Calculated properties

Calculations on CdMoSbO6 (P42nm) with r2SCAN+U yield a magnitude of the Mo spin magnetic moment with spin-orbit coupling of 0.54 μB.
With r2SCAN with HSE06 band edges, we obtain for Zr replacing Sc in ordered Sc<sub>0.5</sub>Al<sub>0.5</sub>N (Pmc2<sub>1</sub>, #26) (at the allowed chemical potentials that minimize its formation energy) a formation energy for E<sub>F</sub> in the middle of the band gap of 0.04 eV.